## cubic MnPdSn (F-43m)
r2SCAN results
conventional cell volume: 238.3 Å³
number of atoms in the cell: 12
volume per atom: 19.86 Å³

## beta-quartz GeO₂
MACE-MPA-0+D3(BJ) (machine-learned potential) results
volume of the unit cell (Z = 3): 148.7 Å³
volume per atom: 16.52 Å³

## hexagonal Ti₃Ni₃GeSi₂ (P-62m)
MACE-MPA-0 (machine-learned potential) results
volume of the conventional unit cell (Z = 1): 121.7 Å³
volume per atom: 13.52 Å³

## SrZn5 (P6/mmm)
r2SCAN results
unit-cell volume: 109.3 Å³
number of formula units Z: 1

## rhombohedral Y₂Rh₃Ga (R-3m)
r2SCAN results
unit cell volume (hexagonal axes, 18 atoms): 319.1 Å³
volume per atom: 17.73 Å³

## Heusler LuNi2Sn (Fm-3m)
LDA results
conventional cell volume (Z = 4): 242.3 Å³

## Ca2PdZn2 (Immm)
HSE06 results
cell volume V: 226.9 Å³
number of atoms in the cell: 10

## tetragonal Tm₅RuIn₄ (P4/mmm)
r2SCAN results
unit cell volume (Z = 1): 238.5 Å³

## monoclinic SrCuZn (C2/m)
r2SCAN results
unit cell volume: 271.6 Å³
number of atoms in the cell: 12

## trigonal ordered HfS₁.₂Se₀.₈ (P3m1)
PBE+D3(BJ) results
conventional cell volume: 339.0 Å³
number of atoms in the cell: 15

## trigonal HfTi₂Te₆ (P-31m)
r2SCAN+rVV10 results
volume of the unit cell (9 atoms): 256.1 Å³

## CdZnTe2 (R3m)
PBEsol results
cell volume (hexagonal axes, 12 atoms): 372.7 Å³

## trigonal In₅N₃ (P3m1)
r2SCAN+rVV10 results
unit cell volume: 293.0 Å³
number of formula units Z: 2

## trigonal ordered Cs₀.₅K₀.₅ZnSb (P-3m1)
PET-OMat-S (machine-learned potential) results
unit-cell volume (6 atoms): 209.9 Å³

## tetragonal SnO₂ (P4₂/nmc)
SevenNet-l3i5 (machine-learned potential) results
unit-cell volume: 71.46 Å³
number of atoms in the cell: 6
volume per atom: 11.91 Å³

## tetragonal Cu₂GaAsSe₄ (I-42m)
PBEsol results
unit-cell volume: 361.7 Å³
number of atoms in the cell: 16

## triclinic GeSi₁₁ (P1)
PBEsol results
volume of the unit cell: 244.0 Å³
number of formula units Z: 1

## monoclinic Rb₃Ge₃BrCl₂I₆ (Cm)
MACE-MPA-0 (machine-learned potential) results
unit cell volume: 1262 Å³
number of atoms in the cell: 30

## hexagonal W₂BSi (P-6m2)
PET-MAD-S 1.6 (machine-learned potential) results
volume of the unit cell: 52.09 Å³
number of atoms in the cell: 4
volume per atom: 13.02 Å³

## orthorhombic InGa₂AlSb₂As₂ (Amm2)
PBEsol+D3(BJ) results
unit-cell volume: 419.7 Å³
number of formula units Z: 2

## orthorhombic NbTaV₂Si₄ (Pmmm)
PET-OMAD-S (machine-learned potential) results
volume of the unit cell: 112.9 Å³
number of formula units Z: 1

## orthorhombic ordered Co₂Ge₀.₇₅Si₀.₂₅ (Pmm2)
MACE-MPA-0 (machine-learned potential) results
unit-cell volume: 137.4 Å³
number of atoms in the cell: 12

## monoclinic Mn₂Fe₆O₁₁ (C2/m)
r2SCAN results
unit cell volume: 410.4 Å³
number of atoms in the cell: 38
volume per atom: 10.80 Å³

## tetragonal TiRu₂Ni (P4/mmm)
PBEsol results
unit cell volume (4 atoms): 51.72 Å³